Computed values

At the r2SCAN+rVV10 level, AlSbSe4 in C2/m (at 600 kelvin) shows a median v_g of heat-carrying phonons along the κ_max direction of 2.1 km/s and a median lifetime of heat-carrying phonons along the direction of highest thermal conductivity of 4.9 ps.
At the r2SCAN+U level, VO(SeO3) in P2_1/c (at 600 kelvin) shows a median group velocity v_g of the heat carriers in the most thermally resistive direction of 1.9 km/s and a median heat-carrier lifetime in the least thermally conductive direction of 0.48 ps.
At the r2SCAN+rVV10 level, BaMgMnTe3 in Cmcm (at 300 kelvin) shows a median group velocity v_g of the heat carriers in the most thermally resistive direction of 1.1 km/s and a median heat-carrier lifetime in the least thermally conductive direction of 6.3 ps.
At the r2SCAN level, melanothallite (Cu2OCl2) (at 600 kelvin) shows a median v_g of heat-carrying phonons along the κ_max direction of 2.0 km/s and a median lifetime of heat-carrying phonons along the direction of highest thermal conductivity of 2.9 ps.
According to r2SCAN, La2NTeF in I-4m2 (at 300 kelvin) has a median group velocity v_g of the heat carriers in the most thermally resistive direction of 1.8 km/s and a median heat-carrier lifetime in the least thermally conductive direction of 16 ps.
According to r2SCAN+rVV10, AgAlSe2 in P4_2/m (at 300 kelvin) has a median group velocity v_g of the heat carriers in the most thermally resistive direction of 0.97 km/s and a median heat-carrier lifetime in the least thermally conductive direction of 9.8 ps.
According to r2SCAN, YIn3S6 in P2_1/m (at 300 kelvin) has a median group velocity v_g of the heat carriers in the most thermally resistive direction of 1.5 km/s and a median heat-carrier lifetime in the least thermally conductive direction of 13 ps.
According to r2SCAN+rVV10, Ba2BiInSe5 in Cmc2_1 (at 300 kelvin) has a median group velocity v_g of the heat carriers in the most thermally resistive direction of 1.2 km/s and a median heat-carrier lifetime in the least thermally conductive direction of 20 ps.
At the r2SCAN+rVV10 level, ZrS2 in R-3m (at 300 K) shows a median group velocity v_g of the heat carriers in the most thermally resistive direction of 2.0 km/s and a median heat-carrier lifetime in the least thermally conductive direction of 33 ps.
At the r2SCAN+rVV10 level, MnPtSe4 in C2/m (at 600 kelvin) shows a median group velocity v_g of the heat carriers in the most thermally resistive direction of 0.61 km/s and a median heat-carrier lifetime in the least thermally conductive direction of 14 ps.
At the r2SCAN+rVV10 level, Pt2VS6 in P-1 (at 300 K) shows a median group velocity v_g of the heat carriers in the most thermally resistive direction of 1.2 km/s and a median heat-carrier lifetime in the least thermally conductive direction of 39 ps.
According to r2SCAN+rVV10, KGdS2 in R-3m (at 300 kelvin) has a median v_g of heat-carrying phonons along the κ_max direction of 1.7 km/s and a median lifetime of heat-carrying phonons along the direction of highest thermal conductivity of 11 ps.
At the r2SCAN level, CsCdP3O9 in Pnma (at 300 K) shows a median phonon group velocity (heat-carrying modes) of 2.1 km/s.
According to r2SCAN+rVV10, TlSbO2 in C2/c (at 300 K) has a median v_g of heat-carrying phonons along the κ_max direction of 1.9 km/s and a median lifetime of heat-carrying phonons along the direction of highest thermal conductivity of 8.0 ps.
At the r2SCAN+U+rVV10 level, RbVCl3 in P63/mmc (at 300 K) shows a median v_g of heat-carrying phonons along the κ_max direction of 1.6 km/s and a median lifetime of heat-carrying phonons along the direction of highest thermal conductivity of 1.5 ps.
At the r2SCAN level, Rh2(SeO3)3 in P6_3/m (at 300 kelvin) shows a median v_g of heat-carrying phonons along the κ_max direction of 2.5 km/s and a median lifetime of heat-carrying phonons along the direction of highest thermal conductivity of 31 ps.
According to r2SCAN+rVV10, GeO in Pmn2_1 (at 600 kelvin) has a median v_g of heat-carrying phonons along the κ_max direction of 2.6 km/s and a median lifetime of heat-carrying phonons along the direction of highest thermal conductivity of 3.9 ps.
According to r2SCAN, GaCrSe3 in Pnma (at 600 kelvin) has a median v_g of heat-carrying phonons along the κ_max direction of 1.7 km/s and a median lifetime of heat-carrying phonons along the direction of highest thermal conductivity of 12 ps.
At the r2SCAN level, Cs3GdSb2O6 in P-3m1 (at 600 K) shows a median group velocity v_g of the heat carriers in the most thermally resistive direction of 1.3 km/s and a median heat-carrier lifetime in the least thermally conductive direction of 8.1 ps.
At the r2SCAN+rVV10 level, WSeS in P-3m1 (at 300 kelvin) shows a median v_g of heat-carrying phonons along the κ_max direction of 2.4 km/s and a median lifetime of heat-carrying phonons along the direction of highest thermal conductivity of 52 ps.
At the r2SCAN+rVV10 level, AuAsSe in Cm (at 600 K) shows a median v_g of heat-carrying phonons along the κ_max direction of 1.6 km/s and a median lifetime of heat-carrying phonons along the direction of highest thermal conductivity of 10 ps.
According to r2SCAN+rVV10, MnFeS2 in P-4m2 (at 300 kelvin) has a median v_g of heat-carrying phonons along the κ_max direction of 2.3 km/s and a median lifetime of heat-carrying phonons along the direction of highest thermal conductivity of 19 ps.
According to r2SCAN+rVV10, TeSe5 in C2 (at 600 K) has a median group velocity v_g of the heat carriers in the most thermally resistive direction of 1.0 km/s and a median heat-carrier lifetime in the least thermally conductive direction of 3.7 ps.
At the r2SCAN+rVV10 level, CsHoZnSe3 in Cmcm (at 600 K) shows a median group velocity v_g of the heat carriers in the most thermally resistive direction of 1.1 km/s and a median heat-carrier lifetime in the least thermally conductive direction of 7.7 ps.